First-principles data

Stillinger-Weber (force field) gives Hg8Se2Te3S3 (Pm) a volume of the conventional unit cell of 461.5 Å³ and a number of formula units Z of 1.
r2SCAN+rVV10 gives Na2In2GeSe6 (Cc) a unit cell volume of 1250 Å³ and a number of formula units Z of 4.
DFT-r2SCAN predicts that ZrNb2C2 (Immm) has a volume of the conventional unit cell of 141.6 Å³ and a number of atoms in the cell of 10.
EAM (force field) gives MoAl (Pmma) a cell volume of 70.22 Å³ and a number of formula units Z of 2.
rev-vdW-DF2 gives B20 CoSi (P213) a unit cell volume (8 atoms) of 86.24 Å³.
r2SCAN+U predicts that Ca2CuTeO6 (P21/c) has a cell volume V of 235.2 Å³ and a number of formula units Z of 2.
DFT-r2SCAN gives SiOSe (P21/c) a unit cell volume of 269.3 Å³ and a number of atoms in the cell of 12.
DFT-HSE06 predicts that Ca3N2 (C2/m) has a cell volume (30 atoms) of 515.2 Å³ and a volume per atom of 17.17 Å³.
DFT (LDA) predicts that RhCu3 (P-6m2) has a conventional cell volume (Z = 1) of 46.89 Å³.
DFT-PBEsol gives Pt6AgAu (P4/mmm) a unit cell volume of 123.5 Å³, a number of formula units Z of 1 and a volume per atom of 15.43 Å³.
DFT-HSE06 gives MgCN2 (I-42d) a volume of the conventional unit cell of 448.7 Å³, a number of formula units Z of 8 and a volume per atom of 14.02 Å³.
rev-vdW-DF2 gives WMoSeTe3 (P21/m) a cell volume of 291.8 Å³ and a number of formula units Z of 2.
PBE+D3(BJ) gives ScB5N6 (P-6m2) a unit cell volume (12 atoms) of 122.1 Å³.
DFT-r2SCAN gives Rb2In5As (P4/nmm) a unit cell volume of 504.8 Å³ and a number of atoms in the cell of 16.
DFT-PBEsol gives NbV7B8 (C2) a unit cell volume of 293.7 Å³ and a number of formula units Z of 2.
DFT-PBE predicts that α-spodumene (LiAlSi2O6) has a conventional cell volume (Z = 4) of 402.8 Å³.
DFT-HSE06 predicts that ZrGa3 (I4/mmm) has a unit cell volume (Z = 2) of 138.2 Å³.
DFT-r2SCAN gives KCrAs (P4/nmm) a conventional cell volume (6 atoms) of 150.0 Å³.
DFT-PBEsol predicts that BaOsF6 (R-3m) has a volume of the unit cell (hexagonal axes) of 350.2 Å³ and a number of atoms in the cell of 24.
DFT-r2SCAN predicts that HfGe(BO3)2 (R-3) has a unit cell volume (hexagonal axes, 30 atoms) of 333.6 Å³.
DFT-r2SCAN gives BeAl2SiN4 (I-4) a conventional cell volume of 149.8 Å³ and a number of formula units Z of 2.
SCAN predicts that LuAuGe (P63mc) has a volume of the unit cell (Z = 2) of 115.8 Å³.
DFT (LDA) predicts that Au2ZnSiSe4 (I-4) has a volume of the conventional unit cell of 364.3 Å³ and a number of atoms in the cell of 16.
SevenNet-l3i5 (machine-learned potential) gives ScNi2Pb (Fm-3m) a unit cell volume of 252.1 Å³, a number of formula units Z of 4 and a volume per atom of 15.75 Å³.